Computed values

When an Ag2CdGeS4(100) slab (#121) (film 5.6 angstroms in thickness) is calculated with DFT (PBEsol), the surface ionization energy is 5.86 eV.
We ran r2SCAN meta-GGA on B3H4Na3O8 (#9) and found that its electron Frohlich coupling is 3.70, its electron polaron binding is 217 meV, its electron polaron mass is 1.3 m_e, its hole Frohlich coupling is 15.4 and its mean longitudinal polar phonon is 56 meV.
When AlO4Ru (#109) is calculated with r2SCAN meta-GGA, the calculated band gap is 0.13 eV.
We ran GFN1-xTB (tight binding) on AsBi3Se6 (#160) (remark: without LO-TO splitting) and found that its top optical phonon is 242 cm-1.
We ran r2SCAN+rVV10 on Ag3Br6Cl2Re (#12) and found that its plasma frequency is 1.15 eV, its rms Fermi velocity is 1.84 ×10⁵ m/s, its resistivity times mean free path is 77.0 ×10⁻¹⁶ Ω m², its lowest plasma frequency is 0.75 eV, its highest plasma frequency is 1.49 eV and its resistivity times mean free path along best axis is 51.3 ×10⁻¹⁶ Ω m².
When Al3Ti2W (#65) is calculated with rev-vdW-DF2, the density of states within about 0.2 eV of the Fermi level is 0.677 states/eV per atom.
We ran r2SCAN+rVV10 on F3W (#12) ((001)-plane biaxial strain: +2.4%, cell clamped out of plane) and found that its lowest optical phonon at the zone centre (negative if imaginary) is 180.8 cm⁻¹.
When Li2Pd2Cd2InSn (P-4m2) is calculated with r2SCAN meta-GGA, the mean Bader basin volume (Li) is 3.5 Å³, the mean Bader basin volume (Pd) is 21.6 Å³, the mean Bader basin volume (Cd) is 20.5 Å³, the mean Bader basin volume (In) is 22.8 Å³ and the mean Bader basin volume (Sn) is 24.5 Å³.
Experiment gives As2O3 (amorphous) a density of 3.7026 g/cm³. We ran HSE06+D3 on As2O3 (#160) and found that its lattice constant a is 5.298 Å, its lattice constant c is 11.39 Å, its density is 3.560 g/cm³ and its mean distance to the nearest neighbour is 1.795 Å.
We ran r2SCAN meta-GGA on Al3NTi5 (#193) and found that its volume is 15.0 Å³/atom.
We ran r2SCAN meta-GGA on SnSi4Ge2C (Pm) and found that its calculated band gap is 0.00 eV.
We ran r2SCAN meta-GGA on FeGeRh4Zn2 (#123) (remark: metallic, and in good metals electrons carry most of the heat) and found that its bulk over shear modulus is 2.23, its longitudinal sound speed is 5.70 km/s, its transverse sound speed is 3.02 km/s, its mean sound speed is 3.37 km/s, its Debye temperature is 423 K and its minimum lattice thermal conductivity is 1.2 W/(m K).
When N2SiSr (#14) (temperature: 600 K) is calculated with r2SCAN meta-GGA, the lattice thermal conductivity is 2.6 W/(m K), the isotopically pure lattice thermal conductivity is 2.6 W/(m K), the lattice thermal conductivity in 100 nm grains is 2.4 W/(m K), the lattice thermal diffusivity is 0.96 mm²/s, the isochoric heat capacity is 2.66 MJ/(m³ K) and the heat capacity weighted anharmonic linewidth percent of frequency is 4.0.
When glassy ZrHfOx (Zr:Hf = 63:37) is calculated with r2SCAN+rVV10 (remark: a learned potential made the glass), the density is 7.016 g/cm³, the Young's modulus is 141.925 GPa, the mean coordination of the cations is 6.555, the mean bond length is 2.127 Å and the formation energy is -3.681 eV/atom.
When CsNbO3 (P21/c) (at 300 K) is calculated with r2SCAN meta-GGA, the cubic forces at classical thermal displacements percent of harmonic is 15, the four phonon percent of heat carrying phonons scattering is 9 and the tunnelling percent of conductivity is 29.
We ran r2SCAN meta-GGA on Ni2PtSi (#140) and found that its plasma frequency is 2.55 eV, its rms Fermi velocity is 3.40 ×10⁵ m/s, its resistivity times mean free path is 27.3 ×10⁻¹⁶ Ω m², its lowest plasma frequency is 2.03 eV, its highest plasma frequency is 2.77 eV and its resistivity times mean free path along best axis is 24.1 ×10⁻¹⁶ Ω m².